Task: estimate the PET-OMAD-S+D3(BJ) (machine-learned potential) result for a two-dimensional structure of Sb2S3 [Pnma] (2 layers thick).
Answer: cleavage energy 0.86 J/m²

Q: What does DFT-r2SCAN give for lanthanum hafnium selenide (La2HfSe5) [Pnma]?
A: The volume is 25.0 Å³ per atom.

Q: What does r²SCAN+rVV10 give for NaCaP [P4/nmm]?
A: The formation energy is -0.96 eV per atom.

Q: What does HSE06@PBE give for SrGaSnH [P3m1] (on the lattice of SrGaGeH)?
A: The calculated smallest direct gap is 1.813 eV.

Q: What does DFT-r2SCAN give for lithium zinc molybdenum nitride (Li2ZnMo2N4) [P-3m1] (temperature: 300)?
A: The lattice thermal conductivity along c at 300 K by the Boltzmann equation in r2SCAN is 1.90 W/(m K).

Q: What does DFT-r2SCAN give for lithium scandium oxide (Li2Sc3O5) [C2/m]?
A: The calculated band gap is 0.00 eV.

Task: estimate the rev-vdW-DF2 result for Lu2SbSe3I3 [Cm].
Answer: formation energy -1.16 eV per atom

Task: estimate the HSE06 with spin-orbit coupling result for TlAuS2 [P4/mbm].
Answer: band gap with spin-orbit coupling in HSE06 0.52 eV, spin splitting at the valence edge in HSE06 0.000 meV, Rashba coefficient of the valence edge in HSE06 0.00 eV Å, spin splitting at the conduction edge in HSE06 0.000 meV, Rashba coefficient of the conduction edge in HSE06 0.00 eV Å and valley splitting of the valence edge in HSE06 0.000 meV

Q: What does HSE06, of the electrons alone, at long wavelengths give for NaTl2BiF6 [Fm-3m]?
A: The birefringence is 0.000 and the refractive index is 1.650.

Q: What does VASP (PBEsol with hybrid band edges) give for Ge with 50% Si, doped with 10^18.7 cm⁻³ B, grown at 900 °C?
A: The log10 of the holes per cm³ is 18.70, the acceptor level is 0.0172 eV and the supersaturation is -0.216 eV.

Q: What does DFT-HSE06 give for cesium rubidium zirconium fluoride (CsRbZrF6) [P63mc]?
A: The calculated least direct gap is 9.29 eV.

Q: What does DFT-PBEsol give for the Ti-Ag-Al compound TiAgAl2 [I-4m2]?
A: The bulk modulus is 114 GPa.

Q: What does DFT-r2SCAN give for the Fe-Cu-Be compound Fe2CuBe3 [P63/mmc]?
A: The largest atomic moment is 2.59 μB, the magnetisation is 0.95 T, the size of the spin polarisation at Fermi level is 45 % and the lead of parallel spins over the best other order is 122 meV per magnetic atom.

Q: What does r²SCAN+rVV10 give for RbMg4Sb3 [P4/mmm]?
A: The electron effective mass is 0.39 electron masses.

Task: estimate the r²SCAN+rVV10 result for rhombohedral RbGeI3.
Answer: formation energy -0.86 eV per atom

Task: estimate the DFT-r2SCAN result for potassium sodium beryllium antimonide (KNaBe2Sb2) [P-6m2].
Answer: volume 25.7 Å³ per atom

Q: What does DFT-HSE06 give for chalcopyrite TlAgTe2?
A: The calculated least direct gap is 0.07 eV.

Task: estimate the G0W0@r²SCAN result for monoclinic Rb2MoO4.
Answer: calculated excess of the least direct gap over the band gap by G0W0, before the exciton 0.16 eV

Q: What does DFT-r2SCAN give for titanium boride (Ti3B2) [P4/mbm]?
A: The formation energy is -0.64 eV per atom.

Q: What does DFT-r2SCAN give for LiRh2Al [Fm-3m]?
A: The formation energy is -0.69 eV per atom.

Task: estimate the DFT-r2SCAN result for strontium niobium sulfide (SrNbS2) [R-3m].
Answer: density 4.59 g/cm³ and cohesive energy 5.01 eV/atom

Task: estimate the DFT-r2SCAN result for rubidium actinium hafnium oxide (RbAcHf2O6) [Pmn21].
Answer: magnetic moment 0.00 μB per atom

Q: What does PET-OMAD-S (machine-learned potential) give for ordered Sn0.5Ge0.5 [R-3m]?
A: The volume is 28.8 Å³ per atom.

Q: What does DFT-PBE give for zinc-blende InP [F-43m]?
A: The calculated band gap is 0.44 eV.
Experiment gives it a band gap of 1.3 eV (sphalerite).